First-principles data

SrYZn2 (P4/mmm) by r2SCAN => nearest neighbours (Y–Zn) 3.04 Å, nearest neighbours (Sr–Zn) 3.41 Å
HfVSn (No. 129) by r2SCAN => nearest neighbours (V–Sn) 2.76 Å, nearest neighbours (V–V) 2.76 Å, nearest neighbours (Hf–Sn) 2.89 Å
NbVSe4 (P2/m) by r2SCAN+rVV10 => nearest neighbours (V–Se) 2.52 Å, nearest neighbours (Nb–Se) 2.58 Å
LiTlSnBr<sub>6</sub> (No. 163) by r2SCAN+rVV10 => nearest neighbours (Sn–Br) 2.63 Å, nearest neighbours (Li–Br) 2.71 Å, nearest neighbours (Tl–Br) 3.24 Å
Ac<sub>3</sub>Ni<sub>2</sub>AlO<sub>9</sub> (No. 164) by r2SCAN+U => nearest neighbours (Al–O) 1.91 Å, nearest neighbours (Ni–O) 1.96 Å, nearest neighbours (Ac–O) 2.75 Å
CuPtO<sub>4</sub> (No. 109) by r2SCAN => nearest neighbours (Cu–O) 1.92 Å, nearest neighbours (Pt–O) 1.94 Å
Ca3Bi2 (R-3c) by r2SCAN+rVV10 => nearest neighbours (Ca–Bi) 3.14 Å
CdGa<sub>2</sub>Br<sub>6</sub> (No. 15) by r2SCAN+rVV10 => nearest neighbours (Ga–Br) 2.32 Å, nearest neighbours (Cd–Br) 2.62 Å